Calculated properties

Task: estimate the PBEsol result for Zn₄Rh₂ScLa₅ in I4mm, tetragonal (remark: doubtful: the cell and its end members may not have kept one structure).
Answer: enthalpy of mixing ΔH_mix from the P4/mmm end members Sc₃RhZn₂ and La₃RhZn₂ 31.62 meV atom⁻¹